hexagonal InGaN2 in P-6m2 by DFT-r2SCAN -> unit cell volume 52.70 Å³, number of formula units Z 1, volume per atom 13.17 Å³